DFT results

Q: What does r2SCAN give for Ta$_{2}$V$_{4}$Au$_{3}$C$_{3}$ in C2/c?
A: The average Bader charge of Ta is 1.68 e, the average Bader charge of V is 1.33 e, the average Bader charge of Au is -0.97 e and the average Bader charge of C is -1.92 e.

Q: What does r2SCAN give for Ta$_{10}$Ge$_{7}$ in P$\bar{3}$1m?
A: The average Bader charge of Ta is 0.85 e and the average Bader charge of Ge is -1.22 e.

Task: estimate the r2SCAN result for SrMg$_{2}$Ga$_{2}$ in I4/mmm.
Answer: average Bader charge of Sr 1.35 e, average Bader charge of Mg 1.35 e and average Bader charge of Ga -2.03 e

Q: What does r2SCAN+rVV10 give for MgZn2Br6 in C2/c?
A: The average Bader charge of Mg is 1.71 e, the average Bader charge of Zn is 1.03 e and the average Bader charge of Br is -0.63 e.

Q: What does r2SCAN give for Fe$_{5}$Co$_{3}$ in P2/m?
A: The average Bader charge of Fe is 0.14 e and the average Bader charge of Co is -0.24 e.

Q: What does r2SCAN give for La$_{12}$Co$_{6}$Cu in Im$\bar{3}$?
A: The average Bader charge of La is 0.82 e, the average Bader charge of Co is -1.30 e and the average Bader charge of Cu is -1.44 e.

Task: estimate the r2SCAN result for SrCa2Au2 in Cmc21.
Answer: average Bader charge of Sr 1.32 e, average Bader charge of Ca 1.31 e and average Bader charge of Au -1.97 e

Q: What does r2SCAN give for Mg$_{3}$ZrCd$_{4}$ in P4/mmm?
A: The average Bader charge of Mg is 1.49 e, the average Bader charge of Zr is 1.10 e and the average Bader charge of Cd is -1.39 e.

Task: estimate the r2SCAN+rVV10 result for BaIn2Te2S2 in Cccm.
Answer: average Bader charge of Ba 1.50 e, average Bader charge of In 1.08 e, average Bader charge of Te -0.78 e and average Bader charge of S -1.05 e

Task: estimate the r2SCAN+rVV10 result for Rb$_{2}$MgSnS$_{4}$ in I$\bar{4}$.
Answer: average Bader charge of Rb 0.82 e, average Bader charge of Mg 1.67 e, average Bader charge of Sn 1.60 e and average Bader charge of S -1.23 e

Task: estimate the r2SCAN result for CaMnOSe in Cmc21.
Answer: average Bader charge of Ca 1.54 e, average Bader charge of Mn 1.25 e, average Bader charge of O -1.43 e and average Bader charge of Se -1.37 e

Q: What does r2SCAN give for KSO$_{2}$Cl in P2$_{1}$?
A: The average Bader charge of K is 0.89 e, the average Bader charge of S is 2.37 e, the average Bader charge of Cl is -0.61 e and the average Bader charge of O is -1.33 e.